compound, system, functional, remark, result
Al2O3 glass, "hydrogen dopant on an oxygen site, average over sites, Fermi level at the valence band maximum, referenced to the H2 and O2 molecules", r2SCAN, the same calculation in HSE06 failed its lab check; a learned potential made the glass, formation energy (charge +1) 2.62 eV; formation energy (charge 0) 6.97 eV; formation energy (charge -1) 10.59 eV
Ga2O3 glass, "interstitial silver atom, average over defect sites, EF − E_VBM = 0 eV, fcc Ag reference", r2SCAN, the same calculation in HSE06 failed its lab check; a learned potential made the glass, formation energy (charge +2) -0.55 eV; formation energy (charge +1) -0.34 eV
Al2MgO4 glass, "interstitial lithium atom, average over sites, Fermi level at the valence band maximum, chemical potential of Li set to bcc metal", r2SCAN, the same calculation in HSE06 failed its lab check; a learned potential made the glass, formation energy (charge +1) -3.49 eV; formation energy (charge 0) 0.68 eV
zircon-type ZrSiO4, "neutral oxygen monovacancy, charge state 0", RPA+ on r2SCAN's orbitals, this method missed its lab check, formation energy (against half a free O2 molecule) 6.09 eV
amorphous Ta2O5, "interstitial H, mean over sites, Fermi level at the valence band's top, against H2 molecules", r2SCAN, the same calculation in HSE06 failed its lab check; a learned potential made the glass, formation energy (charge +1) -2.90 eV; formation energy (charge 0) 0.87 eV; formation energy (charge -1) 3.74 eV
Hf2Si2N2O5 glass, "boron dopant on a silicon site, EF pinned at the VBM, reservoirs: α-rhombohedral boron and elemental silicon, site-averaged", r2SCAN, the same calculation in HSE06 failed its lab check in oxides; a learned potential made the glass, formation energy (charge 0) 2.79 eV; formation energy (charge -1) 3.20 eV
orthorhombic disilicon dinitride oxide, "neutral oxygen monovacancy, charge state 0", HSE06, this method missed its lab check, formation energy (against half a free O2 molecule) 5.73 eV
TeO2 glass, "titanium dopant on a tellurium site, mean over sites, Fermi level at the valence band's top, against ω-Ti and trigonal Te", r2SCAN, the same calculation in HSE06 failed its lab check; a learned potential made the glass, formation energy (charge +1) -6.76 eV; formation energy (charge 0) -6.43 eV; formation energy (charge -1) -3.94 eV; formation energy (charge -2) -2.20 eV